| compound | space group | theory | remark | result |
|---|---|---|---|---|
| ScPtGe2As5 | P1 | r2SCAN+rVV10 | - | net magnetic moment 0.00 μB per formula unit |
| triclinic Ag3GeO4 | P-1 | DFT-r2SCAN | - | magnetic moment 0.00 μB/formula unit |
| monoclinic NiCoMnS3 | P21/m | r2SCAN+rVV10 | - | total magnetic moment per formula unit 0.00 μB |
| CoRuGa2 | Fm-3m | DFT-r2SCAN | - | total spin moment 0.00 μB/formula unit |
| K4FeTe3 | Pnma | DFT-r2SCAN | - | magnetic moment 0.00 μB/formula unit |
| monoclinic WTi2VO8 | C2/m | PW91 | another spin order may be lower | total spin moment 2.66 μB per formula unit |
| monoclinic FeCoPt3Ni4 | Cm | r2SCAN+rVV10 | another spin order may be lower | total magnetic moment per formula unit 9.27 μB |
| trigonal magnesium antimonide | P-3m1 | DFT-HSE06 | - | net moment 0.00 μB/formula unit |
| monoclinic Li3Co2AgO6 | C2/m | DFT-PBEsol | - | magnetic moment per formula unit 0.33 μB |
| cubic Zr3MnO | Pm-3m | DFT (LDA) | another spin order may be lower | magnetic moment 2.65 μB per formula unit |
| orthorhombic CdZn2Se2S | Cmc21 | r2SCAN+rVV10 | - | total magnetic moment 0.00 μB/formula unit |
| Nb2VGa | P42/mmc | DFT-PBE | - | total spin moment per formula unit 1.03 μB |
| A15 vanadium-gallium | - | DFT-r2SCAN | doubtful; other calculations of this phase find no net moment | magnetic moment 1.58 μB per formula unit |
| orthorhombic IrCo3 | Cmmm | WC | - | net magnetic moment per formula unit 5.10 μB |
| UN2 | Fm-3m | DFT-r2SCAN | - | magnetic moment per formula unit 0.00 μB |
| Ni2Rh9Cu | P4/mmm | DFT-r2SCAN | - | net moment 7.09 μB/formula unit |
| Ni5Ga3 | Pmm2 | DFT-r2SCAN | - | total magnetic moment 0.00 μB per formula unit |
| tetragonal Ba3Tb2O5Cl2 | I4/mmm | DFT-r2SCAN | 4f moments left out | magnetic moment per formula unit 0.00 μB |
| orthorhombic FeCo4Pt6Mn | Pmm2 | vdW-DF2 | another spin order may be lower | total spin moment 14.77 μB per formula unit |
| tetragonal PtPd3Ni4 | I4/mmm | DFT-r2SCAN | - | net magnetic moment 4.78 μB/formula unit |
| FePt2Mn | Cmmm | DFT-HSE06 | other calculations of this phase find no net moment | total magnetic moment 8.42 μB per formula unit |
| cubic PtFe | Pm-3m | BLYP | not the ground state | total spin moment 3.48 μB/formula unit |
| Fe5Si2B | I4/mcm | DFT-r2SCAN | - | magnetic moment per formula unit 0.00 μB |
| Hf5PdGe2 | Cmcm | DFT-r2SCAN | - | magnetic moment per formula unit 0.00 μB |
| orthorhombic MnNiSn | Cmcm | DFT-HSE06 | other calculations of this phase find no net moment | total magnetic moment 4.32 μB/formula unit |
| tetragonal Na4Fe2ZnAs4 | I-42m | r2SCAN+rVV10 | - | net moment per formula unit 0.00 μB |
| orthorhombic WSeF2 | Pccn | r2SCAN+U+rVV10 | - | total magnetic moment per formula unit 0.00 μB |
| monoclinic La4Mg3O9 | Cc | DFT-r2SCAN | - | net magnetic moment per formula unit 0.00 μB |
| orthorhombic ZnCdCu2F8 | Cmme | PBE+U | another spin order may be lower | net moment 2.00 μB per formula unit |
| monoclinic InGa2Sb3 | Cc | DFT-r2SCAN | - | net magnetic moment 0.00 μB/formula unit |
| rhombohedral RbBaNiIrO6 | R-3m | DFT-r2SCAN | the magnetic order is undecided | net moment 4.0 μB/formula unit |
| tetragonal LaCoPN | P4/nmm | DFT-r2SCAN | - | magnetic moment per formula unit 0.6 μB |